DFT results

1. ordered CuBr1.5I0.5 (P-6m2, hexagonal): SevenNet-0 (machine-learned potential) unit cell volume (6 atoms) 171.9 Å³
2. CuGe2As3 (Imm2, orthorhombic): GGA-PBEsol unit cell volume (Z = 2) 262.4 Å³
3. face-centered cubic Ru: GFN1-xTB (tight binding) unit cell volume 56.23 Å³, number of atoms in the cell 4
4. Mg7S3Se2Te2 (Imm2, orthorhombic): GGA-PBE unit cell volume 757.0 Å³, number of atoms in the cell 28, volume per atom 27.04 Å³
5. MgCd2ZnTe4 (I-4, tetragonal): HSE06+D3 unit cell volume (16 atoms) 504.0 Å³
6. ordered ZnTe0.5Se0.5 (R3m, rhombohedral): r2SCAN+rVV10 unit cell volume (hexagonal axes) 303.0 Å³, number of atoms in the cell 12
7. Zr5Mo (C2/m, monoclinic): r2SCAN+SOC unit cell volume (12 atoms) 261.9 Å³
8. In2Al2AsBi3 (P3m1): LDA unit cell volume 250.5 Å³, number of formula units Z 1